PBEsol gives Nb2GaC (R3m, No. 160) a ρab (phonon-limited, 300 K) of 12.95 micro-ohm cm, a 300 K lattice-scattering resistivity along c of 65.25 micro-ohm cm, a dimensionless electron–phonon coupling λel-ph of 0.340 and an electron mean free path λ (300 K) of 8.069 nm.
r²SCAN gives La2Au6Si3 (P-62m) an EFG Vzz (La) of 3.58 ×10²¹ V/m², a La-site field-gradient asymmetry parameter of 0.00, a magnitude of CQ(La) of 17.8 MHz, a highest zero-field quadrupole resonance frequency of the La nuclei of 3.82 MHz and an EFG Vzz (Si) of -0.74 ×10²¹ V/m².
r²SCAN predicts that Cu2ZnSiSeS3 (Cm, No. 8) has an average energy of the polar longitudinal-optic modes of 37 meV.
r2SCAN+rVV10 gives hexagonal zirconium(0001) grown on tetragonal platinum manganese (101) a work of separation of 3.93 J/m2, a closest atomic contact across the interface of 2.64 Å and a ΔΦ (film relative to the substrate) of -0.593 eV.
r²SCAN predicts that ErNi4Cd (F-43m, No. 216) has an ε2^inter(3 eV) of 9.3 and an ε2^inter(5 eV) of 7.2.
HSE06 gives a niobium dopant on a hafnium site in Sr3CaHf4O12 (Pm, No. 6) (2c site (0.49, 0.25, 0.97)) an E(+/0) - E_VBM of 4.26 eV, an E_CBM - E(+/0) of 1.64 eV, an E(0/-) - E_VBM of 4.81 eV, an E_CBM - E(0/-) of 1.10 eV, an E(-/2-) - E_VBM of 5.52 eV and an E_CBM - E(-/2-) of 0.39 eV.
r2SCAN+rVV10 gives Nd2Te5 (Cmcm, No. 63) (remark: metallic, and in good metals electrons carry most of the heat) a B/G of 1.87, a vl of 3.43 km s⁻¹, a shear wave velocity of 1.91 km s⁻¹, a Debye sound velocity vD of 2.13 km s⁻¹, a ΘD of 202 K and a κ_min of 0.41 W/m-K.
HSE06 predicts that ScGaO3 (C2/m, No. 12) has a calculated lowest direct bandgap of 3.888 eV.
HSE06 predicts that B1 TiC has a calculated bandgap energy of 0.00 eV.
SevenNet-l3i5 (machine-learned potential) predicts that Zn2LaAs2 (P-3m1, No. 164) has a Voigt–Reuss–Hill shear modulus of 24.54 GPa, a Young's modulus E in the Hill approximation of 65.47 GPa, an elastic tensor component C11 of 103.0 GPa, an elastic tensor component C12 of 44.91 GPa, an elastic tensor component C13 of 49.47 GPa and an elastic tensor component C33 of 97.82 GPa.
r²SCAN gives Sc2Fe3Si (P63/mmc) a mean atoms-in-molecules (AIM) basin volume for Sc of 10.9 Å^3, a mean atoms-in-molecules (AIM) basin volume for Fe of 15.6 Å^3 and a mean atoms-in-molecules (AIM) basin volume for Si of 18.4 Å^3.
PBEsol predicts that BaNiO2 (P3121, No. 152) (magnetic moments in a 120° arrangement) (remark: doubtful) has a net magnetic moment μ of 0.00 μB per atom.
r2SCAN+U gives SrFeF4 (I4/mcm, No. 140) a mn* parallel to the (001) plane of 46 mₑ.
r²SCAN predicts that SrCa2V2O8 (R-3, No. 148) has a high-frequency dielectric constant of 3.67, an ε_ionic of 12.3, a refractive index n of 1.92, a birefringence magnitude of 0.000, a reflectance in the transparent region below the gap of 0.099 and an electronic dipole polarizability of 19.1 Å³ per formula unit.
r²SCAN gives Hf6CrSn2 (P-62m, No. 189) a B0 of 112 GPa.
HSE06 gives ordered BeSe0.5S0.5 (P-4m2, No. 115) a calculated bandgap energy of 3.40 eV.
r2SCAN shifted to the HSE06 gap gives InVO4 (Pnc2) a photon energy hν at the 1 per micron onset of direct absorption of 3.83 eV, a calculated energy difference ΔE (absorption onset minus band gap) of 0.14 eV, a photon energy hν at the 10 per micron onset of direct absorption of 3.95 eV, a coefficient of direct absorption for 589 nm light of 0.00 per μm and an ideal solar cell efficiency for a 0.5 μm thick absorber with direct absorption only of 0.2 %.
PBEsol gives Ag2CdVTe4 (I-42m, No. 121) (ε_[001] = -0.5%, uniaxial) a lowest ω_opt(Γ) (< 0 if imaginary) of 29.82 cm^-1.
r2SCAN+U gives V2O3F3 (P1, No. 1) a B0 of 34 GPa.
r²SCAN gives Na5Co2S5 (I4mm, No. 107) a volume scaling exponent of the magnetic moment of 0.50 and a bulk modulus −V(∂P/∂V) of 31.7 GPa.
r²SCAN gives a fluorine dopant on an oxygen site paired with a silicon dopant on an yttrium site in C-type Y2O3 an association energy (F_O⁺ + Si_Y²⁺ → (F_O–Si_Y)³⁺, > 0 is attractive) of 0.13 eV, an association energy (F_O⁺ + Si_Y⁺ → (F_O–Si_Y)²⁺, > 0 is attractive) of 0.34 eV, an association energy (F_O⁺ + Si_Y⁻ → (F_O–Si_Y)⁰, > 0 is attractive) of 1.08 eV, an association energy (F_O⁰ + Si_Y⁻ → (F_O–Si_Y)⁻, > 0 is attractive) of 1.15 eV and an association energy (F_O⁻ + Si_Y⁻ → (F_O–Si_Y)²⁻, > 0 is attractive) of 0.93 eV.
r²SCAN gives BiScWO6 (P-31c, No. 163) a Bi 6s PDOS per atom integrated over occupied states of 1.8, a DOS-weighted average of E − E_VBM over occupied Bi 6s states of -8.71 eV, a Bi 6p PDOS per atom integrated over occupied states of 1.1, a DOS-weighted average of E − E_VBM over occupied Bi 6p states of -4.81 eV, a Sc 3d PDOS per atom integrated over occupied states of 1.2 and a DOS-weighted average of E − E_VBM over occupied Sc 3d states of -3.79 eV.
r²SCAN predicts that Sr8La3Ru3O21 (P1, No. 1) has a net magnetic moment μ of 0.00 μB per atom.
r2SCAN + spin-orbit coupling gives RbAgLaBr5 (C2/c) a spin-orbit-induced spin splitting in the valence band of 0.00 meV, a valence-band linear Rashba/Dresselhaus spin-splitting coefficient of 0.00 eV Å, a spin-splitting energy ΔE (CB) of 0.00 meV and a spin-splitting coefficient αCB of 0.00 eV Å.
r2SCAN+U predicts that Cr4SnS8 (F-43m, No. 216) has a mean atomic volume of 20.2 Å3/atom.
HSE06 predicts that Zn3Se2Te (I-4m2, No. 119) (ε_[100] = +2%, uniaxial) has a calculated bandgap energy of 1.96 eV.
r²SCAN gives the (310) surface of V5Pt (C2/m, No. 12) an electron work function of 4.65 eV.
HSE06 gives Cs2VIBr5 (I4mm, No. 107) a calculated direct band gap of 1.32 eV.
HSE06 gives Cu3OF5 (Pc, No. 7) a calculated bandgap energy of 2.09 eV.
PBEsol + spin-orbit coupling predicts that Zr2SnC MAX phase has a plasma frequency of 4.7 eV, a vF,rms of 0.55 ×10⁶ m/s, a spin-summed Fermi-level DOS of 0.47 per eV per atom, a total e–ph coupling constant of 0.45, a transport electron-phonon coupling constant of 0.42 and a phonon energy at 50% of the integrated transport EPC strength λtr of 21 meV.
r2SCAN+rVV10 with HSE06 band edges gives hydrogen in an interstitial position in BaPtCl6 (C2/c, No. 15) (growth conditions giving the lowest defect formation energy) a formation energy in the +1 charge state with the Fermi level at the valence band maximum of -0.98 eV, a formation energy in the 0 charge state with the Fermi level at the valence band maximum of 1.21 eV and a formation energy in the -1 charge state with the Fermi level at the valence band maximum of 3.72 eV.
r2SCAN+rVV10 gives Y2Mn2Te5 (P-3, No. 147) a density of 5.23 g/cm3, an energy relative to competing phases of 43 meV atom⁻¹ and a cohesive energy of 4.27 eV atom⁻¹.